Calculated properties

With r²SCAN, we obtain for tetragonal Ti4VN4 (space group I4/m, tetragonal) a mean Bader charge (Ti) of 1.65 e, a mean Bader charge (V) of 0.84 e and a mean Bader charge (N) of -1.86 e. With r²SCAN, we obtain for Ra3Cu2H8 (space group R-3m) a mean Bader charge (Ra) of 1.45 e, a mean Bader charge (Cu) of 0.16 e and a mean Bader charge (H) of -0.58 e. With r²SCAN, we obtain for FrLiAm2O4 (space group Cmcm) a mean Bader charge (Fr) of 0.78 e, a mean Bader charge (Li) of 0.88 e, a mean Bader charge (Am) of 1.95 e and a mean Bader charge (O) of -1.39 e. Calculations on orthorhombic TaCoB2 (space group Pnma, orthorhombic) with r²SCAN yield a mean Bader charge (Ta) of 1.64 e, a mean Bader charge (Co) of -0.18 e and a mean Bader charge (B) of -0.73 e. With r2SCAN+rVV10, we obtain for BiGe5Te4 (space group I4/mmm) a mean Bader charge (Bi) of 0.08 e, a mean Bader charge (Ge) of 0.30 e and a mean Bader charge (Te) of -0.40 e. With r²SCAN, we obtain for monoclinic BaAgMgF7 (space group P21/c, monoclinic) a mean Bader charge (Ag) of 1.58 e, a mean Bader charge (Ba) of 1.77 e, a mean Bader charge (Mg) of 1.79 e and a mean Bader charge (F) of -0.73 e. Calculations on Zr3V4Fe2 (space group P-1) with r²SCAN yield a mean Bader charge (Zr) of 1.14 e, a mean Bader charge (V) of -0.15 e and a mean Bader charge (Fe) of -1.41 e. Calculations on tetragonal Sr2AuGa4Ge3 (space group P-4m2, tetragonal) with r²SCAN yield a mean Bader charge (Sr) of 1.42 e, a mean Bader charge (Au) of -1.10 e, a mean Bader charge (Ga) of 0.07 e and a mean Bader charge (Ge) of -0.68 e. With r2SCAN+rVV10, we obtain for C6ON2S4F (space group Cmc21) a mean Bader charge (C) of 0.41 e, a mean Bader charge (O) of -1.18 e, a mean Bader charge (N) of -1.34 e, a mean Bader charge (S) of 0.52 e and a mean Bader charge (F) of -0.69 e. With r²SCAN, we obtain for orthorhombic BaCaGa4 (space group Imm2, orthorhombic) a mean Bader charge (Ba) of 1.10 e, a mean Bader charge (Ca) of 1.34 e and a mean Bader charge (Ga) of -0.61 e. Calculations on tetragonal Zn3MnSe4 (space group I-42m, tetragonal) with r²SCAN yield a mean Bader charge (Zn) of 0.83 e, a mean Bader charge (Mn) of 1.13 e and a mean Bader charge (Se) of -0.91 e. With r²SCAN, we obtain for tetragonal PdCu2Zn5 (space group I4/mmm, tetragonal) a mean Bader charge (Pd) of -0.65 e, a mean Bader charge (Cu) of -0.18 e and a mean Bader charge (Zn) of 0.20 e. With r2SCAN+U, we obtain for monoclinic ZnUF6 (space group C2/m, monoclinic) a mean Bader charge (Zn) of 1.56 e, a mean Bader charge (U) of 2.89 e and a mean Bader charge (F) of -0.74 e. Calculations on orthorhombic RbK2Sn2Br7 (space group Imm2, orthorhombic) with r2SCAN+rVV10 yield a mean Bader charge (Rb) of 0.90 e, a mean Bader charge (K) of 0.83 e, a mean Bader charge (Sn) of 1.15 e and a mean Bader charge (Br) of -0.69 e. With r²SCAN, we obtain for orthorhombic Ca5RhPd2 (space group Pbam, orthorhombic) a mean Bader charge (Ca) of 1.26 e, a mean Bader charge (Rh) of -2.46 e and a mean Bader charge (Pd) of -1.91 e. Calculations on tetragonal MoPt9Zn2 (space group P4/mmm, tetragonal) with r²SCAN yield a mean Bader charge (Mo) of 1.31 e, a mean Bader charge (Pt) of -0.32 e and a mean Bader charge (Zn) of 0.78 e. With r2SCAN+rVV10, we obtain for C12H26N8O10Pt (space group P-1) a mean Bader charge (Pt) of 0.83 e, a mean Bader charge (C) of 0.49 e, a mean Bader charge (O) of -0.83 e, a mean Bader charge (N) of -0.72 e and a mean Bader charge (H) of 0.28 e. Calculations on triclinic C10H13IO5S (space group P-1, triclinic) with r2SCAN+rVV10 yield a mean Bader charge (C) of 0.12 e, a mean Bader charge (H) of 0.09 e, a mean Bader charge (O) of -1.19 e, a mean Bader charge (S) of 1.24 e and a mean Bader charge (I) of 2.30 e. With r²SCAN, we obtain for LaRuGe2Si (space group I4mm) a mean Bader charge (La) of 1.56 e, a mean Bader charge (Ru) of -0.96 e, a mean Bader charge (Ge) of -0.20 e and a mean Bader charge (Si) of -0.19 e. With r²SCAN, we obtain for monoclinic LaAg9Zn3 (space group C2/m, monoclinic) a mean Bader charge (La) of 1.61 e, a mean Bader charge (Ag) of -0.23 e and a mean Bader charge (Zn) of 0.17 e. Calculations on Y4Ni3In16 (space group P4/mmm) with r²SCAN yield a mean Bader charge (Y) of 1.49 e, a mean Bader charge (Ni) of -0.50 e and a mean Bader charge (In) of -0.28 e. With r²SCAN, we obtain for orthorhombic YSc3Ir2 (space group Pmc21, orthorhombic) a mean Bader charge (Y) of 1.57 e, a mean Bader charge (Sc) of 1.46 e and a mean Bader charge (Ir) of -2.98 e. With r2SCAN+rVV10, we obtain for monoclinic Cs2NaTlI4 (space group P2/m, monoclinic) a mean Bader charge (Cs) of 0.80 e, a mean Bader charge (Na) of 0.88 e, a mean Bader charge (Tl) of 0.59 e and a mean Bader charge (I) of -0.77 e. Calculations on orthorhombic Zr3Co2Sn3 (space group Cmcm, orthorhombic) with r²SCAN yield a mean Bader charge (Zr) of 1.40 e, a mean Bader charge (Co) of -0.88 e and a mean Bader charge (Sn) of -0.81 e. Calculations on stannite Cu2ZnSiTe4 (space group I-42m) with r2SCAN+rVV10 yield a mean Bader charge (Cu) of 0.19 e, a mean Bader charge (Zn) of 0.58 e, a mean Bader charge (Si) of 0.79 e and a mean Bader charge (Te) of -0.44 e. Calculations on La2RhIr4Ge3 (space group P-4m2) with r²SCAN yield a mean Bader charge (La) of 1.65 e, a mean Bader charge (Rh) of -0.24 e, a mean Bader charge (Ir) of -0.97 e and a mean Bader charge (Ge) of 0.27 e. Calculations on tetragonal Mg3Au4Al (space group P4/mmm, tetragonal) with r²SCAN yield a mean Bader charge (Mg) of 1.63 e, a mean Bader charge (Au) of -1.63 e and a mean Bader charge (Al) of 1.65 e. With r²SCAN, we obtain for Y2MgCu2 (space group C2/c) a mean Bader charge (Y) of 1.44 e, a mean Bader charge (Mg) of 1.05 e and a mean Bader charge (Cu) of -1.96 e. With r²SCAN, we obtain for Na6InSn2 (space group R-3m) a mean Bader charge (Na) of 0.76 e, a mean Bader charge (In) of -0.96 e and a mean Bader charge (Sn) of -1.81 e. Calculations on tetragonal PdVO4 (space group I41md, tetragonal) with r²SCAN yield a mean Bader charge (Pd) of 1.55 e, a mean Bader charge (V) of 2.25 e and a mean Bader charge (O) of -0.95 e. With r2SCAN+rVV10, we obtain for tetragonal Ba2OSe (space group I-42d, tetragonal) a mean Bader charge (Ba) of 1.44 e, a mean Bader charge (O) of -1.45 e and a mean Bader charge (Se) of -1.43 e. Calculations on RaYAgSe3 (space group Cmcm) with r2SCAN+rVV10 yield a mean Bader charge (Ag) of 0.13 e, a mean Bader charge (Ra) of 1.50 e, a mean Bader charge (Y) of 1.97 e and a mean Bader charge (Se) of -1.20 e.